{"formula": "tetragonal AlInRh₄Sc₂", "sg": "P4/mmm, no. 123", "xc": "r²SCAN", "shear modulus [GPa]": 87.6, "modulus of elasticity in tension [GPa]": 225, "Poisson's ratio (μ)": 0.28, "theoretical density [g/cm³]": 8.58, "B [GPa]": 172, "universal anisotropy": 0.02}
{"formula": "monoclinic HgPb₂S₃", "sg": "C2/m, no. 12", "xc": "GGA-PBEsol", "remark": "without LO-TO splitting", "maximum zone-center phonon frequency (no LO-TO splitting) [cm-1]": 279}
{"formula": "monoclinic Ag₂CoSc₈", "sg": "C2/m, no. 12", "xc": "r²SCAN", "elastic modulus c46 [GPa]": 3.8}
{"formula": "ScCoPtGa", "sg": "F-43m", "xc": "r²SCAN", "interband imaginary permittivity ε″ at 3 eV": 12, "interband imaginary permittivity ε″ at 5 eV": 11}
{"formula": "tetragonal Pt₆TiZn", "sg": "P4/mmm, no. 123", "xc": "SevenNet-0 (machine-learned potential)", "formation enthalpy [eV atom⁻¹]": -0.63}
{"formula": "β1-potassium hexafluorouranate(IV)", "case": "substitutional Ca on the K site (CaK), dopant: Ca, 25%", "xc": "r²SCAN", "net magnetic moment of the simulation cell (spin only) [μB]": 5, "maximum spin magnetic moment on a single atom [μB]": 2.154}
{"formula": "NiSb₂(010) on a Cr₃C₂(001) substrate", "xc": "r2SCAN+rVV10", "work of separation (WoS) [J m-2]": 2.32, "closest atomic contact across the interface [angstrom]": 2.37, "contact potential difference Φ(film) − Φ(substrate) [eV]": -0.118}
{"formula": "orthorhombic SnCo₂P", "sg": "Pmmn, no. 59", "xc": "r²SCAN", "free-carrier plasma frequency [eV]": 4.04, "Fermi-surface rms average of v_F [×10⁵ m/s]": 4.55, "ρ·λ [×10⁻¹⁶ Ω m²]": 16.0, "minimum plasma frequency [eV]": 3.58, "largest principal value of ω_p [eV]": 4.79, "ρλ product along the best axis [×10⁻¹⁶ Ω m²]": 11.1}
{"formula": "monoclinic Rb₂HPO₄·2H₂O", "sg": "P2₁/c, no. 14", "xc": "r²SCAN", "O 2p orbital occupancy per atom": 5.1, "centroid of the occupied O 2p PDOS (E_VBM = 0) [eV]": -2.60}
{"formula": "orthorhombic Ga₂Ag₄Sr", "sg": "Cmmm, no. 65", "xc": "r²SCAN", "Sr 4d PDOS at E_F (states/eV/Sr atom)": 0.49, "Ag 4d PDOS at E_F (states/eV/Ag atom)": 0.057, "Ga 4s PDOS at E_F (states/eV/Ga atom)": 0.054, "Ga 4p PDOS at E_F (states/eV/Ga atom)": 0.60}
{"formula": "trigonal Bi₂Sr₂S₅", "sg": "P3̄m1, no. 164", "xc": "r2SCAN+rVV10", "theoretical density [g/cm³]": 5.22, "decomposition energy (negative if stable) [meV per atom]": 57, "E_coh per atom [eV atom⁻¹]": 4.02}
{"formula": "C28H26CuN4O6", "sg": "P-1", "xc": "r2SCAN+rVV10", "electron DOS mass m_de [m_e]": 14, "N_C (300 K) [cm⁻³]": 1.4e+21, "energy difference from the first conduction band to the next with the same spin [eV]": 0.80, "energy separation to the opposite-spin conduction band minimum [eV]": 0.79, "density-of-states mass m_d* for holes [m_e]": 12, "300 K effective density of valence-band states N_V [cm⁻³]": 1e+21}
{"formula": "tetragonal NiNb₈", "sg": "I4/mmm, no. 139", "xc": "r²SCAN", "K_0 [GPa]": 181}
{"formula": "monoclinic SnHgCu₂Se₃S", "sg": "Cm, no. 8", "case": "substitutional F on the Se site (FSe), 2a (0.61, 0, 0.2), allowed μ_i giving the lowest defect ΔH_f", "xc": "r2SCAN with HSE06 band edges", "remark": "further charges may be stable", "formation energy with the Fermi level at midgap [eV]": 0.90}
{"formula": "hexagonal Rh₃MgB₂", "sg": "P6/mmm, no. 191", "xc": "r²SCAN", "bandwidth of hyperbolic dispersion [eV]": 0.00, "mean imaginary part of the interband dielectric function from 800 to 2500 nm": 24}
{"formula": "Rb2Ba2AsSb", "sg": "P4mm", "xc": "r²SCAN", "formation enthalpy [eV atom⁻¹]": -0.92}
{"formula": "orthorhombic LaBN", "sg": "Cmcm, no. 63", "xc": "r²SCAN", "ε′(633 nm)": 3.4, "imaginary part of the dielectric function at 633 nm": 5.8}
{"formula": "monoclinic Zn₂Pt₄Ti₃", "sg": "C2/m, no. 12", "xc": "r²SCAN", "Ti–Pt nearest-neighbor distance [angstrom]": 2.58, "Pt–Zn nearest-neighbor distance [angstrom]": 2.59}
{"formula": "NaFe(SO4)2", "sg": "C2/m", "xc": "r2SCAN+U", "remark": "without LO-TO splitting", "maximum zone-center phonon frequency (no LO-TO splitting) [cm-1]": 1302}
{"formula": "monoclinic OsKOBr₄", "sg": "C2/m, no. 12", "xc": "r2SCAN+rVV10", "energy above hull (E_hull) [meV per atom]": 4, "E_coh per atom [eV atom⁻¹]": 3.53, "theoretical density [g/cm³]": 5.35}
{"formula": "rhombohedral HfSc₂N₂(011̄2) surface", "sg": "R3̄m, no. 166", "case": "terminated by Sc over N", "xc": "r²SCAN", "electron work function [eV]": 3.09}
{"formula": "Co2Ir2Rh", "sg": "P4/m", "case": "1 + 1 superlattice", "xc": "GGA-PBEsol", "DOS near E_F (about ±0.4 eV) [states/eV per atom]": 1.381, "DOS spin polarization near E_F [%]": -1.44, "maximum spin magnetic moment on a single atom [μB]": 1.077}
{"formula": "YRhF6", "sg": "R-3", "case": "at 600 K", "xc": "r²SCAN", "100 × F_cubic/F_harmonic at classical thermal displacements": 26, "percentage of the inverse lifetime of heat-carrying phonons due to four-phonon collisions": 26, "percentage of κ_lat carried by phonon coherences": 29}
{"formula": "hexagonal palladium monotelluride", "xc": "r²SCAN", "formation enthalpy [eV atom⁻¹]": -0.36, "experiment": "formation enthalpy -39 kJ/mol (298 K)"}
{"formula": "rhombohedral BiNiO₃ (bismuth nickelate)", "sg": "R3, no. 146", "case": "for T = 600 K", "xc": "r2SCAN+U", "lattice thermal conductivity [W/m·K]": 2.7, "isotopically pure κ_ph [W/m·K]": 2.7, "lattice thermal conductivity at a grain size of 100 nm [W/m·K]": 2.0, "thermal diffusivity α (lattice only) [mm²/s]": 0.83, "volumetric specific heat at constant volume [MJ/(m³ K)]": 3.19, "anharmonic phonon linewidth as a percentage of phonon frequency (weighted by heat capacity)": 5.4}
{"formula": "hexagonal Cu₄Ti₃Si₂", "sg": "P6̄2m, no. 189", "case": "neutral Ti-on-Cu antisite defect (TiCu) (12-fold site), calculated in a cell of 27 atoms", "xc": "r2SCAN+rVV10", "DOS near E_F (about ±0.4 eV) [states/eV per atom]": 0.577}
{"formula": "PbSe(100) on a BaSiF₆(101̄0) substrate", "xc": "r2SCAN+rVV10", "work of separation (WoS) [J m-2]": 0.236, "closest atomic contact across the interface [angstrom]": 2.91, "interface dipole potential [eV]": -0.0173}
{"formula": "Si2Te3", "case": "neutral Te-on-Si antisite (4-fold site) in a sheet, 30-atom cell", "xc": "r²SCAN", "DOS near E_F (about ±0.4 eV) [states/eV per atom]": 0.306}
{"formula": "Ti2Ge", "sg": "Pnma", "xc": "r²SCAN", "free-carrier plasma frequency [eV]": 1.42, "Fermi-surface rms average of v_F [×10⁵ m/s]": 1.41, "ρ·λ [×10⁻¹⁶ Ω m²]": 37.7, "minimum plasma frequency [eV]": 1.05, "largest principal value of ω_p [eV]": 1.75, "ρλ product along the best axis [×10⁻¹⁶ Ω m²]": 26.9}
{"formula": "PtSn4-type Sn₄Ir", "case": "ε_biax = -3.6% in the (010) plane, all other strains zero", "xc": "r²SCAN", "remark": "doubtful", "DOS near E_F (about ±0.2 eV) [states/eV per atom]": 0.278}
{"formula": "CsLiZn2H6", "sg": "C2/c", "xc": "r2SCAN shifted to the HSE06 gap", "direct absorption edge (α = 1 μm⁻¹) [eV]": 5.05, "calculated onset energy in excess of the band gap E_g [eV]": 0.45, "direct absorption edge (α = 10 μm⁻¹) [eV]": 5.46, "direct contribution to the absorption coefficient at 589 nm [per μm]": 0.00, "ideal solar cell efficiency for a 0.5 μm thick absorber with direct absorption only [%]": 0.0}
{"formula": "orthorhombic ZnSr₂SbAs", "sg": "Cmc2₁, no. 36", "xc": "r2SCAN and r2SCAN+rVV10", "static relative permittivity": 16.8}